tetragonal calcium disilicide
functional: GGA-PBEsol
ω_log: 18.8 meV
clean-limit London penetration depth: 57 nm
ξ_0 (clean limit): 1377 nm
λ × mean-squared phonon energy: 257 meV²

LiLuTl2 [Fm-3m]
functional: GGA-PBEsol
ω_log: 8.1 meV
λ × mean-squared phonon energy: 37 meV²

BeCu2Li3 [C2/m]
functional: GGA-PBEsol
ω_log: 19.6 meV
clean-limit London penetration depth: 42 nm
ξ_0 (clean limit): 1680 nm
λ × mean-squared phonon energy: 338 meV²

cuprostibite (dicopper antimonide)
functional: GGA-PBEsol
ω_log: 11.7 meV
λ × mean-squared phonon energy: 61 meV²

Bi4Ac3Ra [Pm-3m]
functional: GGA-PBEsol
ω_log: 6.6 meV
λ × mean-squared phonon energy: 20 meV²

Cu3Ti2Zr2 [P6/mmm]
functional: GGA-PBEsol
ω_log: 16.5 meV
clean-limit London penetration depth: 62 nm
ξ_0 (clean limit): 29 nm
spread of SC gap Δ(k) over the FS: 73 %
λ × mean-squared phonon energy: 282 meV²

Hg2Rh [P4/mmm]
functional: GGA-PBEsol
ω_log: 9.3 meV
λ × mean-squared phonon energy: 21 meV²
thermodynamic critical field H_c at 0 K: 0 mT

Al2ZrSi [I4/mmm]
functional: GGA-PBEsol
ω_log: 18.9 meV
clean-limit London penetration depth: 51 nm
ξ_0 (clean limit): 193 nm
spread of SC gap Δ(k) over the FS: 86 %
λ × mean-squared phonon energy: 326 meV²

BiTh [Fm-3m]
functional: GGA-PBEsol
ω_log: 6.9 meV
λ × mean-squared phonon energy: 32 meV²

Nb2W [I4/mmm]
functional: GGA-PBEsol
ω_log: 15.0 meV
clean-limit London penetration depth: 32 nm
ξ_0 (clean limit): 300 nm
spread of SC gap Δ(k) over the FS: 55 %
λ × mean-squared phonon energy: 208 meV²

Zr2Ge2SbTe [P4mm]
functional: GGA-PBEsol
ω_log: 14.5 meV
λ × mean-squared phonon energy: 99 meV²

BaNi2Si [Pmmn]
functional: GGA-PBEsol
ω_log: 14.0 meV
λ × mean-squared phonon energy: 103 meV²

SnTh2Te [R-3m]
functional: GGA-PBEsol
ω_log: 8.4 meV
λ × mean-squared phonon energy: 39 meV²

HgNb3Ti [I4mm]
functional: GGA-PBEsol
ω_log: 10.4 meV
clean-limit London penetration depth: 63 nm
ξ_0 (clean limit): 33 nm
spread of SC gap Δ(k) over the FS: 45 %
λ × mean-squared phonon energy: 235 meV²
defect-free depairing current density j_dp: 78 MA/cm²

NiSrN [P4_2/mmc]
functional: GGA-PBEsol
ω_log: 27.0 meV
λ × mean-squared phonon energy: 135 meV²

AlHgLi2 [F-43m]
functional: GGA-PBEsol
ω_log: 16.9 meV
λ × mean-squared phonon energy: 231 meV²

RhH2 [Fm-3m]
functional: GGA-PBEsol
ω_log: 29.5 meV
λ × mean-squared phonon energy: 1529 meV²